Computed values

Formula  Space group  Theory  zz component of the Sr electric-field-gradient tensor in its principal axis system [×10²¹ V/m²]  EFG asymmetry parameter η at the Sr site  abs(CQ) for Sr [MHz]  Highest nuclear quadrupole resonance frequency of strontium [MHz]  EFG asymmetry parameter η at the La site
SrLa2Au6  P6/mmm  r2SCAN meta-GGA  2.03  0.00  15.0  2.49  0.00